Within DFT-r2SCAN, monoclinic Li₂ZnSnS₄ (Pc, #7) is found to have a rate of change of the top mode's frequency with pressure of 15.2 cm-1/GPa, a Grueneisen coefficient of the highest-lying vibrational mode of 1.63, a min. Grüneisen γ (modes ≥ 50 cm-1) of -0.8 and a bulk modulus of elasticity of 42 GPa. tetragonal Hf₂GeAs (P4/mmm, #123) was studied in DFT-r2SCAN, where its stiffness coefficient c11 equals 222 GPa, its stiffness coefficient c12 equals 127 GPa, its stiffness coefficient c13 equals 37.9 GPa, its stiffness coefficient c33 equals 313 GPa, its stiffness coefficient c44 equals 49.8 GPa and its stiffness coefficient c66 equals 136 GPa. Within DFT-r2SCAN, CuSc2SbO6 (R3) is found to have a r2SCAN band gap without spin-orbit coupling of 1.15 eV. Within DFT-r2SCAN, Ca2GaSbO6 (P21/c) (at 300 K) is found to have a κ_ph of 6.7 W m⁻¹ K⁻¹, a lattice thermal conductivity κ_l in the absence of isotopic disorder of 6.7 W m⁻¹ K⁻¹, a κ_L at 100 nm grain size of 4.8 W m⁻¹ K⁻¹, a phonon thermal diffusivity of 2.4 mm²/s, a C_V/V of 2.82 MJ/(m³ K) and a heat-capacity-weighted anharmonic linewidth (% of frequency) of 1.9. LiNbO3-type FeInO₃ (R3c, #161) was studied in r2SCAN+U, where its bulk modulus equals 186 GPa. triclinic C₁₂H₁₂Br₂CdN₂O₂ (P1̄, #2) was studied in r2SCAN+rVV10, where its convex hull distance ΔE_hull equals 217 meV atom⁻¹, its cohesive energy of the solid equals 4.75 eV atom⁻¹ and its mass density equals 2.59 g/cc. Within MACE-MPA-0 (machine-learned potential), tetragonal NbRuCu (I4mm, #107) is found to have an isotropic shear modulus μ (Hill approximation) of 66.04 GPa, a Hill-averaged Young's modulus of 176.0 GPa, a second-order elastic constant C11 of 212.1 GPa, a second-order elastic constant C12 of 173.4 GPa, a second-order elastic constant C13 of 120.7 GPa and a second-order elastic constant C33 of 331.8 GPa. an orthorhombic SiSe₂(100)/orthorhombic CaNb₂O₄(010) junction was studied in r2SCAN+rVV10, where its ideal work of separation equals 0.46 J/m², its closest atomic contact across the interface equals 3.02 angstrom and its interfacial dipole equals 1.54 eV. Within DFT-r2SCAN, PtCu4Ga (P-3m1) is found to have a Re(ε) at 633 nm of -11 and an imaginary relative permittivity (2nk) at 633 nm of 9.4. a cubic AgCl(100)/cubic InAs(100) junction was studied in r2SCAN+rVV10, where its ideal work of separation equals 0.78 J/m², its closest atomic contact across the interface equals 2.51 angstrom and its interfacial dipole equals 0.23 eV. Within optB88-vdW, trigonal Ca₂SnSe₃ (P3̄m1, #164) (remark: without LO-TO splitting) is found to have a highest Γ-point phonon frequency of 246 1/cm. triclinic Cu₈ZnAl₂ (P1̄, #2) was studied in DFT-r2SCAN, where its D(E_F) equals 0.28 per eV per atom. Conduction electrons in monoclinic CuAs₃O₈ (C2/m, #12) was studied in r2SCAN with spin–orbit coupling (remark: The undoped crystal's own electrons and holes change the coefficient by 10 μV/K or more up to 10¹⁹ per cm³ at 300 K, up to 10²⁰ at 600 K and up to 10²⁰ at 900 K, and the second set's often at heavier doping and lower temperature too. Those values hang on the gap, and on giving electrons and holes the same relaxation time. r2SCAN usually makes a gap too narrow. HSE06 gives these bands a gap of 0.96 eV), where its peak τ-scaled power factor σS²/τ at 300 K equals 6.7 ×10¹⁰ W/(m K² s), its peak τ-scaled power factor σS²/τ at 600 K equals 13 ×10¹⁰ W/(m K² s) and its peak τ-scaled power factor σS²/τ at 900 K equals 19 ×10¹⁰ W/(m K² s). Si on Al's site next to Te on As's site in zinc-blende AlAs (F-43m) was studied in DFT-HSE06, where its metastable (2+/+) double donor level above the valence band equals 1.54 eV, its metastable (2+/+) double donor level below the conduction band equals 0.55 eV, its metastable (+/0) donor level above the valence band equals 1.06 eV and its metastable (+/0) donor level below the conduction band equals 1.04 eV. orthorhombic NiCuZn₂ (Pmmn, #59) was studied in DFT-r2SCAN, where its σ_abs/V for a small spherical nanoparticle in water at λ = 400–700 nm equals 20 μm²/μm³ and its σ_abs/V for a small spherical nanoparticle in water at λ = 700–1350 nm equals 4.5 μm²/μm³. Within DFT-r2SCAN, trigonal SrVSbO₆ (P3̄1c, #163) is found to have a V quadrupolar coupling constant C_Q (absolute value) of 0.128 MHz, a highest nuclear quadrupole resonance frequency of vanadium of 0.028 MHz, a V_zz at the Sb nucleus of 1.75 ×10²¹ V/m², a (V_xx − V_yy)/V_zz at the Sb site of 0.00, a Sb quadrupolar coupling constant C_Q (absolute value) of 23.0 MHz and a highest nuclear quadrupole resonance frequency of antimony of 6.91 MHz.